DFT results

DFT-r2SCAN predicts that MgAs2O4 (space group No. 135) (at 600 K) has an intragrain lattice thermal conductivity along a for a grain size of 100 nm of 2.0 W/(m·K), a b-axis κ_ph within one 100 nm crystallite of 2.0 W/(m·K) and a lattice thermal conductivity along the c axis within a single 100 nm grain of 4.2 W/(m·K).

rVV10 predicts that a freestanding sheet of NiO2 has an E_form of -0.81 eV per atom.

DFT-HSE06 gives Li4Y3USe8 (space group R-3m) a calculated VBM–CBM gap of 1.01 eV.

DFT-PBEsol predicts that Ti2N (space group No. 63) has a K_0 of 166 GPa.